r²SCAN gives the (210) Y₃NbO₇ surface (space group P1̄) (terminated by 2 O over O, O, 2 O and O) a surface energy of 1.1 J/m². r2SCAN with HSE06 band edges predicts that Te vacancy in ScAlTeO6 (space group P-31c) (remark: further charges may be stable) has a unpaired electrons (charge +4) of 0.00, a unpaired electrons (charge +2) of 2, a unpaired electrons (charge +1) of 1, a unpaired electrons (charge 0) of 0.00, a unpaired electrons (charge -1) of 1 and a unpaired electrons (charge -2) of 0.00. DD-PBE0 predicts that In₃VO₇ (space group R3m) (biaxial ε_∥ = +2%, (0001) plane) has a computed band gap of 4.8 eV. r²SCAN predicts that SrLaAgZn (space group P4mm) has a nearest neighbours (La–Zn) of 3.19 Å, a nearest neighbours (La–Ag) of 3.25 Å and a nearest neighbours (Sr–Zn) of 3.43 Å. r2SCAN+rVV10 predicts that melt-quenched amorphous Sn₀.₁₁Ge₀.₂₄Te₀.₂₇Se₀.₃₈ (remark: a learned potential made the glass) has an electronic dielectric constant of 11.2 and a static dielectric constant of 25.1. r2SCAN+rVV10 gives P6₃/mcm Ta₅N₆ (101̄0) on I4₁/a CaWO₄ (001) (remark: this method failed a lab check: work of separation) a work of separation of 2.24 J/m². r2SCAN+U gives MgNiSi₂O₆ (space group Pbca) a net moment of 0.0 μB per atom. r²SCAN predicts that the (001) NbNiGe surface (space group Pnma) (terminated by Nb over Ge) has a surface energy of 2.5 J/m². r2SCAN+rVV10 gives C8H10N8O4Zn2 (space group C2/c) a distance to the next valence band of 0.00 eV. WC predicts that Cs2SrRuO6 (space group Fm-3m) has a computed smallest direct gap of 0.463 eV. r²SCAN gives NpNiSn (space group Pnma) an electrons per atom (filled shells, Np 6d) of 2.6, a band centre from the Fermi level (filled shells, Np 6d) of -2.55 eV, an electrons per atom (filled shells, Np 5f) of 4.1, a band centre from the Fermi level (filled shells, Np 5f) of -0.98 eV, an electrons per atom (filled shells, Ni 3d) of 8.9 and a band centre from the Fermi level (filled shells, Ni 3d) of -1.82 eV. HSE06 gives the (110) Pt₃Pd₂ surface (space group I4/mmm) (d_slab = 7.8 Å) a density of states within about 0.2 eV of the Fermi level of 0.951 states/eV per atom. Measurements on Ga2O3 (C2/m) find a formation enthalpy of -259.9 kcal/mol (298 K). LAK gives β-Ga₂O₃ (space group C2/m) an energy of formation of -2.1 eV per atom. r²SCAN predicts that Na₂Ge₃P₃ (space group C2/m) has an electron mass (along b) of 0.46 m_e, an electron mass (at 14° from [101]) of 0.60 m_e and an electron mass (at 11° from [10−1]) of 1.8 m_e. r2SCAN with HSE06 band edges gives crystalline Nb₃ZrN₄/amorphous HfO₂ (remark: a learned potential made the glass; doubtful) a hole barrier of 4.376 eV. GGA-PBEsol gives TiTa₄ (space group R3̄m) (biaxial ε_∥ = -1.2%, (0001) plane) a lowest optical phonon at the zone centre (negative if imaginary) of 96.63 cm⁻¹. r²SCAN gives Na₅H₇Se₄O₁₈ (space group P1̄) an electron density of states mass of 0.60 m_e, an effective density of conduction states at 300 K of 1.2e+19 per cm³, a distance to the next conduction band of 1.04 eV, a hole mass of 12 m_e, a hole density of states mass of 14 m_e and an effective density of valence states at 300 K of 1.3e+21 per cm³. WC predicts that Sc4NiPt2Pd (space group R-3m) has a density of states within about 0.2 eV of the Fermi level of 0.671 states/eV per atom. vdW-DF-cx predicts that the (101) surface of AgF2 (space group I4/mcm) (8.6 Å film) has a surface energy of 0.6 J/m². r²SCAN predicts that Ta₃Rh (space group Pm3̄n) has a reflectance (450 nm) of 69 %, a reflectance (550 nm) of 64 %, a reflectance (633 nm) of 65 % and a reflectance (650 nm) of 64 %. r2SCAN+rVV10 predicts that Cs₆O(AsO₄)Br (space group F4̄3m) has a nearest neighbours (As–O) of 1.70 Å, a nearest neighbours (Cs–O) of 2.80 Å and a nearest neighbours (Cs–Br) of 4.10 Å. r2SCAN with HSE06 band edges gives F_O in RbNdMo₂O₈ (space group Pbcn) (Wyckoff 8d, x = 0.23, y = 0.41, z = 0.68) a unpaired electrons (charge +1) of 0.00, a unpaired electrons (charge 0) of 1 and a unpaired electrons (charge -1) of 0.00. r²SCAN predicts that BaAu₃Ge (space group P4/nmm) has an absorption of a small sphere in water (400 to 700 nm) of 20 μm²/μm³ and an absorption of a small sphere in water (700 to 1350 nm) of 6.8 μm²/μm³. r²SCAN predicts that Heusler Ru₂FeSn has a shear modulus of 101 GPa and a Young's modulus of 263 GPa. r²SCAN gives CuScS₂ (space group Pnma) a mean electron mass of 1.10 electron masses. r2SCAN+U+rVV10 gives Ni(H₃PO₄)₂(H₂PO₄)₂ (space group P1̄) a field gradient Vzz (Ni) of -2.89 ×10²¹ V/m², a field gradient's asymmetry (Ni) of 0.38, a quadrupole coupling size (Ni) of 11.3 MHz and a highest NQR line (Ni) of 5.80 MHz. DD-RSH-CAM gives La_Hg in stannite Cu₂HgGeS₄ a transition level above valence band (+1/0) of 1.44 eV and a transition level below conduction band (+1/0) of 0.00 eV. r²SCAN predicts that Ni₄CuGa (space group C2/m) has a volume of 11 Å³ per atom. r2SCAN+rVV10 predicts that Rb₃La₂UTe₆ (space group C2/m) has an energy above hull of 0.0 meV/atom, a cohesive energy of 4.24 eV/atom, a density of 5.32 g/cm³ and a formation energy with spin-orbit coupling of -1.560 eV/atom. r²SCAN gives V₅MoAl₂ (space group I4/mmm) a shear modulus of 99.9 GPa, a Young's modulus of 246 GPa, a Poisson ratio of 0.23, a density of 5.88 g/cm³, a hydrostatic bulk modulus of 153 GPa and a universal anisotropy index of 0.15. GGA-PBEsol predicts that Li₃NbO₄ (space group I4/mmm) has an energy of formation of -2.4 eV per atom. r²SCAN predicts that Ag₂CdZn₃Ga₂S₈ (space group P1) has a vibrational free energy (50 K) of 36 meV/atom, a vibrational free energy (100 K) of 32 meV/atom, a vibrational free energy (200 K) of 13 meV/atom, a vibrational free energy (298 K) of -16 meV/atom, a vibrational free energy (600 K) of -147 meV/atom and a vibrational free energy (1000 K) of -378 meV/atom.